{"formula": "CdPdF6", "sg": "R-3", "case": "Pd on Cd's site, in the growth that favours it most", "xc": "r2SCAN with HSE06 band edges", "remark": "further charges may be stable", "defect formation energy ΔHD,q (q = +2, EF = EV) [eV]": -2.45, "defect formation energy ΔHD,q (q = +1, EF = EV) [eV]": -1.65, "defect formation energy ΔHD,q (q = 0, EF = EV) [eV]": -0.01}
{"formula": "Sr2ScGeS5", "sg": "Cmc21, #36", "xc": "r2SCAN", "mean Bader effective charge QB of Sr [e]": 1.56, "mean Bader effective charge QB of Sc [e]": 1.87, "mean Bader effective charge QB of Ge [e]": 1.10, "mean Bader effective charge QB of S [e]": -1.22}
{"formula": "Li5YO4", "sg": "P2/m", "xc": "r2SCAN", "electron effective mass m* [mₑ]": 1.00}
{"formula": "ZnPt2O6", "sg": "P-31m, #162", "xc": "r2SCAN", "D(EF) with spin-orbit interaction [per eV per atom]": 0.45, "cohesion energy calculated with SO coupling [eV/atom]": 3.90}
{"formula": "La4O4Se2S", "sg": "Amm2, #38", "case": "conduction-band electrons", "xc": "HSE06 + spin-orbit coupling", "maximum power factor per unit relaxation time (PF/τ) at 300 K [×10¹⁰ W/(m K² s)]": 12, "maximum power factor per unit relaxation time (PF/τ) at 600 K [×10¹⁰ W/(m K² s)]": 35, "maximum power factor per unit relaxation time (PF/τ) at 900 K [×10¹⁰ W/(m K² s)]": 58}
{"formula": "Ag2Ga2TeSe3", "sg": "C2, #5", "xc": "r2SCAN and r2SCAN+rVV10", "highest linear electro-optical (Pockels) coefficient [pm/V]": 6.27, "largest EO figure of merit n³r [pm/V]": 152, "maximum electro-optic figure of merit n³r/ε (ε along the field) [pm/V]": 13.7}
{"formula": "CsTbS2", "sg": "R-3m, #166", "case": "at 300 K", "xc": "r2SCAN+rVV10", "lattice thermal conductivity [W m⁻¹ K⁻¹]": 4.0, "monoisotopic lattice thermal conductivity [W m⁻¹ K⁻¹]": 4.0, "κph with boundary scattering for 100 nm grains [W m⁻¹ K⁻¹]": 2.8, "lattice component of thermal diffusivity [mm²/s]": 2.9, "heat capacity at constant volume (Cv) [MJ/(m³ K)]": 1.36, "heat-capacity-weighted relative anharmonic linewidth (% of phonon frequency)": 1.7}
{"formula": "ScMg4Ga5", "sg": "P4/mmm, #123", "xc": "r2SCAN", "interband contribution to ε2 at 3 eV": 16, "interband contribution to ε2 at 5 eV": 2.8}
{"formula": "alpha-Al2O3", "sg": "R-3c, #167", "case": "Ca_Al–Zn_Al center", "xc": "r2SCAN", "remark": "the host may rearrange around Ca_Al–Zn_Al(+1)", "charge-state transition level (+/0) referenced to the VBM [eV]": 0.13}
{"formula": "GaTaO4", "sg": "C2/m, #12", "case": "at 600 K", "xc": "r2SCAN", "median mean free path of heat-carrying phonons [nm]": 20, "κ-weighted median phonon speed [km s⁻¹]": 2.7, "median phonon lifetime (heat-carrying modes) [ps]": 5.5}
{"formula": "amorphous Zr70Si30 oxide", "xc": "r2SCAN+rVV10", "remark": "a learned potential made the glass", "material density [g/cm³]": 4.505, "elastic modulus (E) [GPa]": 107.124, "average cation coordination": 5.675, "average bond length [Å]": 2.024, "per-atom formation energy [eV/atom]": -3.416}
{"formula": "Nb5Se4(110) on lithium cyanamide (100)", "xc": "r2SCAN+rVV10", "shortest nearest-neighbor distance across the interface [Å]": 2.37, "interface dipole barrier [eV]": 0.988}